DFT results

r2SCAN meta-GGA gives YCo2SnC (Cmcm) a magnetic moment per formula unit of 0.00 μB.

r2SCAN meta-GGA gives Fe6Al2O (Fm-3m) (remark: another spin order may be lower) a total magnetic moment of 16.21 μB/formula unit.

r2SCAN meta-GGA predicts that TaSi (Cmme) has a net magnetic moment of 0.00 μB per formula unit.

r2SCAN meta-GGA gives MnFe3N (Pm-3m) a net magnetic moment of 11.6 μB per formula unit.

DFT (PBEsol) gives CoAu2AgSn4 (P2/m) a magnetic moment per formula unit of 0.37 μB.

DFT (PBEsol) gives EuAuZn2Ge (Fmm2) (remark: another spin order may be lower) a magnetic moment of 6.81 μB per formula unit.

r2SCAN+U gives MnFe(BO3)2 (P-1) a net magnetic moment of 1.0 μB per formula unit.

r2SCAN+rVV10 gives Zn2NiAl4Ge4S12 (I-42m) a total magnetic moment of 0.00 μB/formula unit.

r2SCAN meta-GGA predicts that Fe5SiB2 (I4/mcm) has a total spin moment of 11.3 μB/formula unit.

r2SCAN meta-GGA gives NaLi5N2 (P6/mmm) a M_tot per f.u. of 0.00 μB.

N12 gives La2Rh4FeBi3 (P-4m2) (remark: not the ground state) a magnetic moment of 2.92 μB/formula unit.

r2SCAN meta-GGA predicts that Sr3Sc2O5Se (P4/mmm) has a magnetic moment of 0.00 μB per formula unit.

PBEsol+SOC gives LiNiBr4 (I-4) (remark: not the ground state) a magnetic moment of 2.95 μB per formula unit.

r2SCAN meta-GGA predicts that Nb2CuBe2 (P4/mbm) has a net moment of 0.00 μB/formula unit.

PW91 predicts that AsVSe4 (P-6m2) (remark: another spin order may be lower) has a magnetic moment of 0.93 μB/formula unit.

DFT (PBE) predicts that ScPdSn (P-62c) has a net magnetic moment of 0.00 μB per formula unit.

HSE06 hybrid DFT gives SrCaCu2P2 (P-3m1) a magnetic moment of 0.00 μB/formula unit.

r2SCAN+rVV10 predicts that Cu2ZnBr4 (I-42m) has a net magnetic moment of 0.00 μB per formula unit.

DFT (PBEsol) gives Bh-ordered CoPt a net moment of 2.18 μB/formula unit.

DFT (PBE) predicts that Mn4FeNiB4 (C2/m) (remark: another spin order may be lower) has a net magnetic moment of 7.71 μB per formula unit.

r2SCAN meta-GGA gives Ag2BCl5 (P-1) a magnetic moment per formula unit of 0.00 μB.

r2SCAN meta-GGA predicts that MgTi4Co5 (P4/mmm) (remark: doubtful) has a magnetic moment of 3.27 μB per formula unit.

WC predicts that CrFe2Al (Fm-3m) (remark: other calculations of this phase find no net moment) has a magnetic moment of 0.89 μB/formula unit.

r2SCAN+U gives clinopyroxene NaCrGe2O6 (remark: the magnetic order is undecided) a net moment per formula unit of 3.0 μB.

DFT-LDA predicts that Fe3Al2Ge (P-3m1) (remark: other calculations of this phase find no net moment) has a total magnetic moment of 0.77 μB/formula unit.

r2SCAN+rVV10 gives chromium trioxide (R3) a net magnetic moment of 0.00 μB/formula unit.

r2SCAN meta-GGA predicts that Cr4RuPd (F-43m) has a M_tot per f.u. of 0.00 μB.

DFT-LDA gives CsNiRhCl6 (P-31m) (remark: another spin order may be lower) a magnetic moment per formula unit of 2.00 μB.

DFT (PBE) predicts that Al3C2N3 (Cm) has a net moment of 0.00 μB/formula unit.

r2SCAN meta-GGA gives Sr2MoOS3 (P21) a total magnetic moment of 0.00 μB per formula unit.

r2SCAN meta-GGA gives SrFe4As12 (Im-3) (remark: the magnetic order is undecided) a net magnetic moment of 0.00 μB per formula unit.

PBEsol+SOC gives Co3Ga (Pm-3m) a magnetic moment per formula unit of 3.92 μB.